First-principles data

Within r2SCAN+U+rVV10, MnScO3 (P21/c) is found to have a total magnetic moment of 4.0 μB/formula unit.
copper aluminate spinel was studied in HSE, where its total magnetic moment equals 1.00 μB/formula unit.
scheelite zirconium germanate was studied in PBE0, where its total magnetic moment equals 0.00 μB/formula unit.
orthorhombic CdAg2GeS4 (Pna21, No. 33) was studied in HSE, where its total magnetic moment equals 0.00 μB/formula unit.
Co3B (I-4) was studied in r²SCAN, where its total magnetic moment equals 4.5 μB/formula unit.
Within GGA-PBE, CaCl2-type calcium bromide (Pnnm, No. 58) is found to have a total magnetic moment of 0.00 μB/formula unit.
Within r²SCAN, cubic GaInRh2 (Fm-3m, No. 225) is found to have a total magnetic moment of 0.00 μB/formula unit.
Within r²SCAN, trigonal AgYS2 (P3m1, No. 156) is found to have a total magnetic moment of 0.00 μB/formula unit.
cubic KRb3Br4 (Pm-3m, No. 221) was studied in r²SCAN, where its total magnetic moment equals 0.00 μB/formula unit.
NaAlGeO4 (Pna21) was studied in r²SCAN, where its total magnetic moment equals 0.00 μB/formula unit.
Within GGA-PBEsol, monoclinic AlMn2Sb (P21, No. 4) (remark: another spin order may be lower) is found to have a total magnetic moment of 4.17 μB/formula unit.
trigonal Lu2H2OI2 (P3m1, No. 156) was studied in r2SCAN+D3, where its total magnetic moment equals 0.00 μB/formula unit.
Within r²SCAN, tetragonal AlGa3Mg4 (I4/mcm, No. 140) is found to have a total magnetic moment of 0.00 μB/formula unit.
Within PW91, LiRu3Si2 (P6/mmm) (remark: another spin order may be lower) is found to have a total magnetic moment of 1.35 μB/formula unit.
tetragonal AlMg2Si3 (P4/mmm, No. 123) was studied in r²SCAN, where its total magnetic moment equals 0.00 μB/formula unit.
SnNb7S16 (Pmma) was studied in r2SCAN+rVV10, where its total magnetic moment equals 0.00 μB/formula unit.